Formula, Space group, Case, Theory, Remark, Result
Ag₇As, Fm-3m, -, r2SCAN meta-GGA, -, unscreened intraband plasma energy 6.06 eV; −Re(ε)/Im(ε) at a wavelength of 633 nm 1.2; opaque-surface solar absorptance α_sol 25 %; daylight transmittance of a 10 nm film 30 %; average interband ε₂ between 800 and 2500 nm 48
LaNiIrAs2, P4/nmm, -, r2SCAN meta-GGA, -, incompressibility 139 GPa
Nb₃V₂Ru, Cmmm, -, r2SCAN meta-GGA, -, calculated energy gap 0.00 eV
Ti6Mo5Ni, Cmmm, -, r2SCAN meta-GGA, -, interband imaginary permittivity ε″ at 3 eV 19; interband imaginary permittivity ε″ at 5 eV 12
In₂GeSe, I-42d, "(110) surface, top layer In, then GeSe", r2SCAN+rVV10, -, outward relaxation of surface In atoms relative to the slab center -0.53 angstrom
Pt₂Co₄Pd, R3m, -, PBEsol+DMFT, -, highest long-lived on-site d-electron moment in the paramagnetic (PM) phase 1.534 μ_B; largest instantaneous d-shell magnetic moment 1.867 μ_B; quasiparticle mass enhancement factor m*/mb 3.121
amorphous Ge5Te76Se19, -, -, r2SCAN+rVV10, a learned potential made the glass; its conductivities tend to be high, "Cahill-Pohl minimum thermal conductivity at 300 K 0.23 W/(m K); κ_min (Cahill-Pohl, high-T limit) 0.23 W/(m K); longitudinal acoustic velocity 2.14 km s⁻¹; transverse sound speed cT 1.15 km s⁻¹"
Y₂Hf₂O₅S₂, I4/mmm, -, r2SCAN meta-GGA, -, strongest infrared line wavenumber 612 1/cm; highest infrared intensity among the vibrational modes 3289 km/mol; IR intensity summed over all modes 11651 km/mol; highest infrared-active longitudinal optical mode frequency 957 1/cm
TbNiGe₃, Cmmm, -, r2SCAN meta-GGA, -, Vzz at the Ni nucleus -3.54 ×10²¹ V/m²; Ni-site field-gradient asymmetry parameter 0.07; modulus of the nickel nuclear quadrupole coupling e²Qq/h 13.9 MHz; highest Ni NQR frequency 6.94 MHz
La₂SiO₄(CO₃), P-1, at 300 K, r2SCAN meta-GGA, -, 100 × F_cubic/F_harmonic at classical thermal displacements 13; four-phonon percentage of the total scattering rate of heat-carrying phonons 13; percentage contribution of tunneling to thermal conductivity 15
AgMgAsO₄, I-4, "V_{Ag}, in equilibrium with the phases into which the crystal would decompose", r2SCAN with HSE06 band edges, further charges may be stable, energy of formation for net charge 0 with the electron chemical potential at the VBM 0.78 eV; energy of formation for net charge -1 with the electron chemical potential at the VBM 2.52 eV
Ag₂PuS₃, Immm, -, HSE06 hybrid DFT, -, calculated energy gap 0.00 eV